First-principles data

HoMg(100) (Pm-3m)/ruthenium diselenide (100) (Pa-3) stack by r²SCAN+rVV10 (remark: this method failed a lab check: work of separation) → ideal work of separation (W_sep) 3.33 J/m^2
Co3Zn5 (Cmmm) by DFT (r2SCAN) → n(Co 3d) per atom summed over filled states 8.0, mean energy of the filled cobalt 3d states measured from the Fermi level -2.42 eV, n(Zn 3d) per atom summed over filled states 10, mean energy of the filled zinc 3d states measured from the Fermi level -7.82 eV
MoAlSr2O6 (I4/mmm) by hybrid DFT (HSE06) → size of the largest magnetic moment inside any molybdenum atomic sphere 0.48 μB
TiScCuS4 (Imma) by r²SCAN + spin-orbit coupling (remark: The undoped crystal's own electrons and holes change the coefficient by 10 μV/K or more up to 10²⁰ per cm³ at 300 K, up to 10²⁰ at 600 K and up to 10²⁰ at 900 K, and the second set's often at heavier doping and lower temperature too. Those values hang on the overlap, and on giving electrons and holes the same relaxation time. r2SCAN can close a real gap. HSE06 gives these bands a gap of 0.34 eV) → undoped c-axis Seebeck coefficient at 300 K 27 uV/K, undoped c-axis Seebeck coefficient at 600 K 93 uV/K, undoped c-axis Seebeck coefficient at 900 K 116 uV/K
IrRhPtBiO6 (C2) by DFT (r2SCAN) → theoretical band gap Eg 0.45 eV
Y3SbO7 (Cmcm) by r²SCAN with the gap of HSE06, with independent particles → maximum principal long-wavelength index of refraction 1.92, WDD single-effective-oscillator energy Eo 10.7 eV
Dy2CeRb3S6 (C2/m) by r²SCAN+rVV10 → me* 0.68 mₑ
FePt2Cu (R-3m) by DFT (r2SCAN) → abs(m_spin) on Fe (SOC) 3.19 μB, abs(m_spin) on Pt (SOC) 0.21 μB, net μ_spin (SOC) 3.52 μB per formula unit